NaBaP3O6N3H3 (C2/m)
functional: r²SCAN
root-mean-square displacement of Na along one axis at 298 K: 0.152 Å
root-mean-square displacement of Ba along one axis at 298 K: 0.093 Å
root-mean-square displacement of P along one axis at 298 K: 0.093 Å
root-mean-square displacement of O along one axis at 298 K: 0.120 Å
root-mean-square displacement of N along one axis at 298 K: 0.104 Å
root-mean-square displacement of H along one axis at 298 K: 0.177 Å

calcium scandium oxide (Fd-3m)
functional: r²SCAN
root-mean-square displacement of Ca along one axis at 298 K: 0.076 Å
root-mean-square displacement of Sc along one axis at 298 K: 0.069 Å
root-mean-square displacement of O along one axis at 298 K: 0.077 Å

Dy2OS2 (P21/c)
functional: r²SCAN
root-mean-square displacement of Dy along one axis at 298 K: 0.075 Å
root-mean-square displacement of O along one axis at 298 K: 0.077 Å
root-mean-square displacement of S along one axis at 298 K: 0.084 Å

Bi2O2(SeO4) (Ccce)
functional: r²SCAN
root-mean-square displacement of Bi along one axis at 298 K: 0.089 Å
root-mean-square displacement of Se along one axis at 298 K: 0.078 Å
root-mean-square displacement of O along one axis at 298 K: 0.105 Å

BaSnS2 (P21/c)
functional: r²SCAN+rVV10
root-mean-square displacement of Ba along one axis at 298 K: 0.120 Å
root-mean-square displacement of Sn along one axis at 298 K: 0.127 Å
root-mean-square displacement of S along one axis at 298 K: 0.124 Å

Ba2LaO3 (Immm)
functional: r²SCAN
root-mean-square displacement of Ba along one axis at 298 K: 0.086 Å
root-mean-square displacement of La along one axis at 298 K: 0.086 Å
root-mean-square displacement of O along one axis at 298 K: 0.107 Å

AgTaS3 (Cmcm)
functional: r²SCAN
root-mean-square displacement of Ag along one axis at 298 K: 0.190 Å
root-mean-square displacement of Ta along one axis at 298 K: 0.066 Å
root-mean-square displacement of S along one axis at 298 K: 0.078 Å

BiCuO3 (Pnma)
functional: r²SCAN
root-mean-square displacement of Bi along one axis at 298 K: 0.085 Å
root-mean-square displacement of Cu along one axis at 298 K: 0.084 Å
root-mean-square displacement of O along one axis at 298 K: 0.108 Å

C6H6Li2O6 (C2/m)
functional: r²SCAN+rVV10
root-mean-square displacement of Li along one axis at 298 K: 0.133 Å
root-mean-square displacement of H along one axis at 298 K: 0.193 Å
root-mean-square displacement of C along one axis at 298 K: 0.109 Å
root-mean-square displacement of O along one axis at 298 K: 0.132 Å

LaTaO4 (P2/c)
functional: r²SCAN
root-mean-square displacement of La along one axis at 298 K: 0.066 Å
root-mean-square displacement of Ta along one axis at 298 K: 0.060 Å
root-mean-square displacement of O along one axis at 298 K: 0.083 Å

SrPuO4 (C2/m)
functional: r²SCAN
root-mean-square displacement of Sr along one axis at 298 K: 0.075 Å
root-mean-square displacement of Pu along one axis at 298 K: 0.058 Å
root-mean-square displacement of O along one axis at 298 K: 0.084 Å

potassium hexahydroxostannate(IV) (R-3)
functional: r²SCAN
root-mean-square displacement of K along one axis at 298 K: 0.136 Å
root-mean-square displacement of Sn along one axis at 298 K: 0.097 Å
root-mean-square displacement of O along one axis at 298 K: 0.122 Å
root-mean-square displacement of H along one axis at 298 K: 0.162 Å

Pt7Cu (Fm-3m)
functional: r²SCAN
root-mean-square displacement of Pt along one axis at 298 K: 0.071 Å
root-mean-square displacement of Cu along one axis at 298 K: 0.090 Å

yttrium orthoscandate (Ibca)
functional: r²SCAN
root-mean-square displacement of Y along one axis at 298 K: 0.061 Å
root-mean-square displacement of Sc along one axis at 298 K: 0.065 Å
root-mean-square displacement of O along one axis at 298 K: 0.073 Å

ZrRhAs (F-43m)
functional: r²SCAN
root-mean-square displacement of Zr along one axis at 298 K: 0.063 Å
root-mean-square displacement of Rh along one axis at 298 K: 0.067 Å
root-mean-square displacement of As along one axis at 298 K: 0.068 Å

Na2GdCl5 (Pnma)
functional: r²SCAN
root-mean-square displacement of Na along one axis at 298 K: 0.215 Å
root-mean-square displacement of Gd along one axis at 298 K: 0.112 Å
root-mean-square displacement of Cl along one axis at 298 K: 0.155 Å